film of tetragonal AgInS<sub>2</sub>(110) on tetragonal ZnSnP<sub>2</sub>(110) by r²SCAN+rVV10 with HSE06 band edges (remark: not checked against measurements) → valence band offset ΔE<sub>v</sub> (positive if lower in ZnSnP<sub>2</sub>) -0.51 eV, conduction band offset ΔE<sub>c</sub> (positive if lower in ZnSnP<sub>2</sub>) -0.78 eV
Cmce BaSiN2(010) on F-43m GaN(110) by r²SCAN+rVV10 with HSE06 band edges → valence band offset ΔE<sub>v</sub> (positive if lower in GaN) 0.02 eV, conduction band offset ΔE<sub>c</sub> (positive if lower in GaN) 1.16 eV
film of trirutile MgSb<sub>2</sub>O<sub>6</sub>(100) on tetragonal SnO<sub>2</sub>(100) by r²SCAN+rVV10 with HSE06 band edges → valence band offset ΔE<sub>v</sub> (positive if lower in SnO<sub>2</sub>) -0.119 eV, conduction band offset ΔE<sub>c</sub> (positive if lower in SnO<sub>2</sub>) 0.300 eV
film of tetragonal MgF<sub>2</sub>(100) on monoclinic PbTi<sub>3</sub>O<sub>7</sub>(100) by r²SCAN+rVV10 with HSE06 band edges → valence band offset ΔE<sub>v</sub> (positive if lower in PbTi<sub>3</sub>O<sub>7</sub>) -4.75 eV, conduction band offset ΔE<sub>c</sub> (positive if lower in PbTi<sub>3</sub>O<sub>7</sub>) 1.59 eV
film of cubic AlP(100) on tetragonal SrMoO<sub>4</sub>(001) by r²SCAN+rVV10 with HSE06 band edges → valence band offset ΔE<sub>v</sub> (positive if lower in SrMoO<sub>4</sub>) 3.92 eV, conduction band offset ΔE<sub>c</sub> (positive if lower in SrMoO<sub>4</sub>) 1.01 eV
film of cubic La<sub>2</sub>Hf<sub>2</sub>O<sub>7</sub>(110) on orthorhombic PtO<sub>2</sub>(010) by r²SCAN+rVV10 with HSE06 band edges → valence band offset ΔE<sub>v</sub> (positive if lower in PtO<sub>2</sub>) -0.49 eV, conduction band offset ΔE<sub>c</sub> (positive if lower in PtO<sub>2</sub>) 3.30 eV
film of rhombohedral LaAlO<sub>3</sub>(11-20) on monoclinic InTaO<sub>4</sub>(110) by r²SCAN+rVV10 with HSE06 band edges → valence band offset ΔE<sub>v</sub> (positive if lower in InTaO<sub>4</sub>) 0.84 eV, conduction band offset ΔE<sub>c</sub> (positive if lower in InTaO<sub>4</sub>) 0.73 eV
Pm-3m KMgH3(110) on P63/mmc CaIn2P2(10-10) by r²SCAN+rVV10 with HSE06 band edges → valence band offset ΔE<sub>v</sub> (positive if lower in CaIn<sub>2</sub>P<sub>2</sub>) -3.07 eV, conduction band offset ΔE<sub>c</sub> (positive if lower in CaIn<sub>2</sub>P<sub>2</sub>) -0.594 eV
R-3c Ga2O3(0001) on F-43m AlSb(111)B by r²SCAN+rVV10 with HSE06 band edges → valence band offset ΔE<sub>v</sub> (positive if lower in AlSb) -3.74 eV, conduction band offset ΔE<sub>c</sub> (positive if lower in AlSb) -0.656 eV
film of tetragonal InGaP<sub>2</sub>(112) [zincblende (110)] on tetragonal Ga<sub>2</sub>AsP(112) [zincblende (110)], lattice match 2 by r²SCAN+rVV10 (remark: not checked against measurements) → valence band offset ΔE<sub>v</sub> (positive if lower in Ga<sub>2</sub>AsP) -0.13 eV, conduction band offset ΔE<sub>c</sub> (positive if lower in Ga<sub>2</sub>AsP) -0.14 eV
film of zinc-blende ZnTe(110) on tetragonal TlInTe<sub>2</sub>(110) by r²SCAN+rVV10 with HSE06 band edges → valence band offset ΔE<sub>v</sub> (positive if lower in TlInTe<sub>2</sub>) -0.21 eV, conduction band offset ΔE<sub>c</sub> (positive if lower in TlInTe<sub>2</sub>) 0.91 eV
film of cubic AlAs(110) on tetragonal AlInP<sub>2</sub>(100) [zincblende (110)], lattice match 2 by r²SCAN+rVV10 with dielectric-dependent hybrid r²SCAN band edges (remark: not checked against measurements) → valence band offset ΔE<sub>v</sub> (positive if lower in AlInP<sub>2</sub>) 0.10 eV, conduction band offset ΔE<sub>c</sub> (positive if lower in AlInP<sub>2</sub>) -0.04 eV
R-3m CuAlO2(11-20) on P42/mnm TiO2(100) by r²SCAN+rVV10 with HSE06 band edges → valence band offset ΔE<sub>v</sub> (positive if lower in TiO<sub>2</sub>) 1.56 eV, conduction band offset ΔE<sub>c</sub> (positive if lower in TiO<sub>2</sub>) 1.68 eV
film of paraelectric BaAl<sub>2</sub>O<sub>4</sub>(0001) on InSe(0001) [P-6m2] by r²SCAN+rVV10 with HSE06 band edges → valence band offset ΔE<sub>v</sub> (positive if lower in InSe) -1.18 eV, conduction band offset ΔE<sub>c</sub> (positive if lower in InSe) 3.36 eV
film of tetragonal BaSrTi<sub>2</sub>O<sub>6</sub>(100) [perovskite (110)] on tetragonal AlInP<sub>2</sub>(112) [zincblende (110)] by r²SCAN+rVV10 with HSE06 band edges → valence band offset ΔE<sub>v</sub> (positive if lower in AlInP<sub>2</sub>) -3.09 eV, conduction band offset ΔE<sub>c</sub> (positive if lower in AlInP<sub>2</sub>) -1.97 eV
film of cubic RbH(110) on cubic MgAl<sub>2</sub>O<sub>4</sub>(100), lattice match 3 by r²SCAN+rVV10 with HSE06 band edges → valence band offset ΔE<sub>v</sub> (positive if lower in MgAl<sub>2</sub>O<sub>4</sub>) 2.56 eV, conduction band offset ΔE<sub>c</sub> (positive if lower in MgAl<sub>2</sub>O<sub>4</sub>) -0.809 eV
Fm-3m BaO(100) on Fd-3m Ge(100) by r²SCAN+rVV10 with HSE06 band edges → valence band offset ΔE<sub>v</sub> (positive if lower in Ge) -3.29 eV, conduction band offset ΔE<sub>c</sub> (positive if lower in Ge) -0.73 eV
film of GaSe(0001) [P6<sub>3</sub>/mmc] on monoclinic Te<sub>2</sub>O<sub>5</sub>(001) by r²SCAN+rVV10 with HSE06 band edges → valence band offset ΔE<sub>v</sub> (positive if lower in Te<sub>2</sub>O<sub>5</sub>) 2.95 eV, conduction band offset ΔE<sub>c</sub> (positive if lower in Te<sub>2</sub>O<sub>5</sub>) 1.41 eV
film of cubic Cu<sub>3</sub>VS<sub>4</sub>(100) on rhombohedral KPrO<sub>2</sub>(10-14) by r²SCAN+rVV10 with HSE06 band edges (remark: 4f levels left out) → valence band offset ΔE<sub>v</sub> (positive if lower in KPrO<sub>2</sub>) 0.65 eV, conduction band offset ΔE<sub>c</sub> (positive if lower in KPrO<sub>2</sub>) -2.37 eV
film of α-SrTa<sub>2</sub>O<sub>6</sub>(100) on rhombohedral BiFeO<sub>3</sub>(11-20) by r²SCAN+rVV10 with HSE06 band edges → valence band offset ΔE<sub>v</sub> (positive if lower in BiFeO<sub>3</sub>) -1.10 eV, conduction band offset ΔE<sub>c</sub> (positive if lower in BiFeO<sub>3</sub>) 0.323 eV
film of tetragonal MgF<sub>2</sub>(101) on orthorhombic PtF<sub>4</sub>(010) by r²SCAN+rVV10 with HSE06 band edges → valence band offset ΔE<sub>v</sub> (positive if lower in PtF<sub>4</sub>) -2.52 eV, conduction band offset ΔE<sub>c</sub> (positive if lower in PtF<sub>4</sub>) 3.81 eV
film of B1 NaI(100) on monoclinic Ba<sub>3</sub>P<sub>14</sub>(010) by r²SCAN+rVV10 with HSE06 band edges → valence band offset ΔE<sub>v</sub> (positive if lower in Ba<sub>3</sub>P<sub>14</sub>) -0.859 eV, conduction band offset ΔE<sub>c</sub> (positive if lower in Ba<sub>3</sub>P<sub>14</sub>) 1.17 eV
film of tetragonal Pb<sub>2</sub>ZrTiO<sub>6</sub>(110) [perovskite (100)] on cubic PbS(100) by r²SCAN+rVV10 with HSE06 band edges → valence band offset ΔE<sub>v</sub> (positive if lower in PbS) -1.74 eV
P21/c HfO2(11-1) on Fm-3m BaSe(100) by r²SCAN+rVV10 with HSE06 band edges → valence band offset ΔE<sub>v</sub> (positive if lower in BaSe) -2.43 eV, conduction band offset ΔE<sub>c</sub> (positive if lower in BaSe) 0.569 eV
I-42d AgInS2(101) on I-42d MgGeP2(101) by r²SCAN+rVV10 (remark: this method missed its lab check) → valence band offset ΔE<sub>v</sub> (positive if lower in MgGeP<sub>2</sub>) 0.17 eV, conduction band offset ΔE<sub>c</sub> (positive if lower in MgGeP<sub>2</sub>) -0.73 eV
film of cubic MgTe<sub>2</sub>(100) on tetragonal ZrO<sub>2</sub>(001) by r²SCAN+rVV10 with HSE06 band edges → valence band offset ΔE<sub>v</sub> (positive if lower in ZrO<sub>2</sub>) 3.71 eV, conduction band offset ΔE<sub>c</sub> (positive if lower in ZrO<sub>2</sub>) -0.24 eV
P-4m2 AlInP2(100) [zincblende (110)] on P-3m1 SrMg2As2(0001) by r²SCAN+rVV10 with HSE06 band edges → valence band offset ΔE<sub>v</sub> (positive if lower in SrMg<sub>2</sub>As<sub>2</sub>) -0.180 eV, conduction band offset ΔE<sub>c</sub> (positive if lower in SrMg<sub>2</sub>As<sub>2</sub>) 0.149 eV
film of cubic CdSe(110) on rhombohedral LaAlO<sub>3</sub>(11-20) by r²SCAN+rVV10 with HSE06 band edges → valence band offset ΔE<sub>v</sub> (positive if lower in LaAlO<sub>3</sub>) 1.83 eV, conduction band offset ΔE<sub>c</sub> (positive if lower in LaAlO<sub>3</sub>) -2.02 eV
film of orthorhombic CaSc<sub>2</sub>O<sub>4</sub>(001) on tetragonal MnF<sub>2</sub>(100) by r²SCAN+rVV10 with HSE06 band edges → valence band offset ΔE<sub>v</sub> (positive if lower in MnF<sub>2</sub>) -0.162 eV, conduction band offset ΔE<sub>c</sub> (positive if lower in MnF<sub>2</sub>) 0.217 eV
film of cubic LiBr(100) on cubic SrSe(100) by r²SCAN+rVV10 with HSE06 band edges → valence band offset ΔE<sub>v</sub> (positive if lower in SrSe) -1.98 eV, conduction band offset ΔE<sub>c</sub> (positive if lower in SrSe) 1.22 eV
film of layered antiperovskite Na<sub>4</sub>OI<sub>2</sub>(001) on tetragonal Ba<sub>2</sub>ZrO<sub>4</sub>(001) by r²SCAN+rVV10 with HSE06 band edges → valence band offset ΔE<sub>v</sub> (positive if lower in Ba<sub>2</sub>ZrO<sub>4</sub>) -0.34 eV, conduction band offset ΔE<sub>c</sub> (positive if lower in Ba<sub>2</sub>ZrO<sub>4</sub>) -1.22 eV
P-4m2 AlInP2(001) [zincblende (100)] on I-42d ZnSiAs2(100), fit 4 by HSE06 (remark: not checked against measurements) → valence band offset ΔE<sub>v</sub> (positive if lower in ZnSiAs<sub>2</sub>) -0.51 eV, conduction band offset ΔE<sub>c</sub> (positive if lower in ZnSiAs<sub>2</sub>) -0.02 eV